Simulation summary

Calculations on Y5AlGe2 (space group #40) with r²SCAN yield a cell volume V (32 atoms) of 833.6 Å³.
Calculations on GaNb2AsS4 (space group #164) with GGA-PBE yield a cell volume V of 158.4 Å³ and a number of atoms in the cell of 8.
With r²SCAN, we obtain for SrAgIrF6 (space group #163) a cell volume V (18 atoms) of 253.4 Å³.
With r2SCAN+rVV10, we obtain for Ba3Hf3AsP5 (space group Cm) a cell volume V (24 atoms) of 590.4 Å³ and a volume per atom of 24.60 Å³.